With r2SCAN with HSE06 band edges, we obtain for the hydrogen interstitial in Ba3Ir(CN)3 in No. 176 (in the growth limit that most favours this defect) a ΔEf(q = -1) with the Fermi energy at the VBM of 1.41 eV.
With r2SCAN, we obtain for Sc5Zr4Zn in No. 123 a 11 component of the elastic stiffness tensor in Voigt notation of 124 GPa, a 12 component of the elastic stiffness tensor in Voigt notation of 33.5 GPa, a 13 component of the elastic stiffness tensor in Voigt notation of 57.1 GPa, a 33 component of the elastic stiffness tensor in Voigt notation of 105 GPa, a 44 component of the elastic stiffness tensor in Voigt notation of 50.7 GPa and a 66 component of the elastic stiffness tensor in Voigt notation of 32.3 GPa.